Computed values

BaMg3GeN4 (Cm); r2SCAN (remark: signs depend on the cell's orientation); electrons' part of the Pockels coefficient (r31) -1.00 pm/V; electrons' part of the Pockels coefficient (r62) 1.22 pm/V; electrons' part of the Pockels coefficient (r53) -0.98 pm/V; electrons' part of the Pockels coefficient (r51) 1.33 pm/V; electrons' part of the Pockels coefficient (r21) 1.19 pm/V; electrons' part of the Pockels coefficient (r13) 1.33 pm/V